{"formula": "triclinic NbSe₂Br₂", "sg": "P1̄, #2", "xc": "r²SCAN+rVV10", "volume of the unit cell (Z = 2) [Å³]": 260.9}
{"formula": "orthorhombic Sc₂Ag₂AlGa", "sg": "Amm2, #38", "xc": "r²SCAN+rVV10", "volume of the unit cell [Å³]": 220.2, "number of atoms in the cell": 12}